Zn3S2Te [P3m1] by GGA-PBEsol → wavenumber of the lowest-lying optical phonon at the Brillouin zone centre (negative if imaginary) 44.19 cm^-1, average lattice thermal conductivity at room temperature 10.09 W/mK, lattice contribution to the thermal conductivity normal to the c axis at room temperature 10.79 W/mK, c-axis phonon thermal conductivity κ_ph at room temperature 8.676 W/mK, mean κ_lat of the monoisotopic crystal at room temperature 10.52 W/mK